Calculated properties

SSn (I4/mmm, tetragonal) by PBEsol → unit cell volume 205.2 Å³, number of formula units Z 4
Ti3O5(OH)2 (C2/m) by optB88-vdW → unit cell volume 560.6 Å³, number of formula units Z 4
Fe₂Pd₇ (P3̄1m, trigonal) by PBEsol → unit cell volume (9 atoms) 126.4 Å³
ScInN2 (R-3m) by WC → unit cell volume (hexagonal axes) 142.2 Å³, number of atoms in the cell 12
AgCaSi₂Zn (I4̄m2, tetragonal) by rev-vdW-DF2 → unit cell volume (10 atoms) 184.2 Å³, volume per atom 18.42 Å³
BO₃Sb (C2/c, monoclinic) by r2SCAN+rVV10 → unit cell volume (40 atoms) 545.2 Å³
Br₂H₄Pb₃ (P3̄m1, trigonal) by PBEsol → unit cell volume 190.3 Å³, number of formula units Z 1
ordered CdGeAs₀.₅P₁.₅ (C2, monoclinic) by PBEsol → unit cell volume 365.2 Å³, number of atoms in the cell 16
Mo₅N₃VZr₂ (P4/mmm, tetragonal) by r2SCAN → unit cell volume (Z = 1) 146.3 Å³
Bi₂SrZn₂ (C2/m, monoclinic) by HSE12s → unit cell volume 295.8 Å³, number of formula units Z 2
orthorhombic Ag₈GeS₆ by r2SCANh → unit cell volume (60 atoms) 1211 Å³, volume per atom 20.18 Å³
HNSr₂ (R3̄m, rhombohedral) by PET-MAD-S 1.6 (machine-learned potential) → unit cell volume (hexagonal axes, Z = 3) 237.6 Å³
ordered Ge₀.₈₇₅Sn₀.₁₂₅ (P3m1, trigonal) by r2SCAN+rVV10 → unit cell volume 192.4 Å³, number of atoms in the cell 8
Cu₂O₄Pt (I4₁/a, tetragonal) by PET-MAD-S 1.6 (machine-learned potential) → unit cell volume 300.1 Å³, number of atoms in the cell 28
Ga₄S₈Si (F4̄3m, cubic) by r2SCAN+rVV10 → unit cell volume 981.8 Å³, number of atoms in the cell 52
Mg3NiO4 (Pm-3m) by r2SCAN+U → unit cell volume 74.16 Å³, number of formula units Z 1, volume per atom 9.270 Å³